| Compound | Space group | Method | Remark | Result |
|---|---|---|---|---|
| tungsten tetraboride (WB4) | #194 | r²SCAN | - | unit-cell volume 82.60 Å³; number of formula units Z 2; volume per atom 8.260 Å³ |
| anti-K2NiF4-type Ca4P2O | - | r²SCAN | - | unit-cell volume 302.1 Å³; number of formula units Z 2 |
| TiHfCN | #160 | LDA | - | unit-cell volume (hexagonal axes, Z = 3) 126.3 Å³ |
| wurtzite cadmium oxide | - | r²SCAN | - | unit-cell volume 65.84 Å³; number of atoms in the cell 4 |
| MgSnBi2 | #122 | r2SCAN+rVV10 | - | unit-cell volume (16 atoms) 593.9 Å³ |
| In3Al2N2P3 | R3m | PBEsol | - | unit-cell volume (hexagonal axes) 574.0 Å³; number of formula units Z 3 |
| Ru2Si | #12 | r²SCAN | - | unit-cell volume 155.3 Å³; number of formula units Z 4 |
| Rb2SiP2 | Ibam | LAK | - | unit-cell volume (20 atoms) 594.4 Å³ |
| MgAg6Zn3 | #11 | r²SCAN | - | unit-cell volume (20 atoms) 327.0 Å³ |
| BaSrZnBi2 | #36 | HSE06 | - | unit-cell volume (Z = 4) 717.7 Å³ |
| Hf2GeTeSe | #160 | r2SCAN+rVV10 | - | unit-cell volume (hexagonal axes, Z = 3) 363.4 Å³; volume per atom 24.23 Å³ |
| SrCuF4 | #140 | SevenNet-l3i5 (machine-learned potential) | - | unit-cell volume (Z = 4) 352.9 Å³ |
| Li2Ni3Si4 | P-3m1 | r²SCAN | - | unit-cell volume 118.4 Å³; number of atoms in the cell 9 |
| Tb2NiMnO6 | P21/c | r2SCAN+U | - | unit-cell volume 218.0 Å³; number of formula units Z 2; volume per atom 10.90 Å³ |
| Mo3VS8 | P-6m2 | rev-vdW-DF2 | - | unit-cell volume 211.8 Å³; number of atoms in the cell 12 |
| SnGeSi4 | #44 | PBEsol | - | unit-cell volume (Z = 2) 269.6 Å³; volume per atom 22.47 Å³ |
| ZnMoF5 | #82 | r2SCAN+U | - | unit-cell volume (Z = 2) 198.5 Å³ |
| MgSbTe2Cl | #12 | r²SCAN | - | unit-cell volume (20 atoms) 623.8 Å³ |
| BaCaN4 | #5 | r²SCAN | - | unit-cell volume 186.5 Å³; number of atoms in the cell 12 |
| LiGaO2 | Pna21 | BLYP | - | unit-cell volume (16 atoms) 182.7 Å³; volume per atom 11.42 Å³ |
| Cu2Ni | #63 | PBEsol | - | unit-cell volume 131.5 Å³; number of formula units Z 4 |
| PdTe2 | P-3m1 | vdW-DF2 | - | unit-cell volume (Z = 1) 89.61 Å³ |
| CsLuZnS3 | #63 | r2SCAN+rVV10 | - | unit-cell volume 619.4 Å³; number of formula units Z 4 |
| SrGdPt2As2 | #164 | r²SCAN | - | unit-cell volume 133.1 Å³; number of atoms in the cell 6 |
| YBiTe3 | #166 | r2SCAN+rVV10 | - | unit-cell volume (hexagonal axes, Z = 6) 1049 Å³; volume per atom 34.96 Å³ |
| MgZn3O4 | Pm | PBE | - | unit-cell volume 197.5 Å³; number of formula units Z 2; volume per atom 12.34 Å³ |
| tantalum hemicarbide (Ta2C) | #162 | SG4 | - | unit-cell volume 122.5 Å³; number of atoms in the cell 9 |
| AgCuO2 | #12 | PBE | - | unit-cell volume 104.1 Å³; number of formula units Z 2 |
| GeSi11 | #25 | Tersoff (force field) | - | unit-cell volume (12 atoms) 242.8 Å³ |
| CsRbSe6 | #1 | PBEsol | doubtful: it relaxed to a cell whose proportions differ from the given one's by over 8% | unit-cell volume (16 atoms) 519.0 Å³; volume per atom 32.44 Å³ |
| Ti3ZnAl2 | #123 | HSE12 | - | unit-cell volume 94.78 Å³; number of formula units Z 1 |
| Mg6LaSc | #123 | r²SCAN | - | unit-cell volume (Z = 1) 195.5 Å³ |